compound, space group, functional, remark, total spin moment [μB per formula unit]
SrCdSn, Pnma, r²SCAN, -, 0.00
LaHfO, P3, r²SCAN, -, 0.00
KGe5As5P2, P21/c, r2SCAN+rVV10, -, 0.00
TaRuCoGa, F-43m, GGA-PBEsol, other calculations of this phase find no net moment, 0.96
Gd2ReO5, I4/m, r²SCAN, -, 0.00
La2CCl, R-3m, GGA-PBE, -, 0.00
C40 TaSi2, -, vdW-DF3-opt2, -, 0.00
Ti16Ge8O47Te, P1, HSEsol, -, 0.00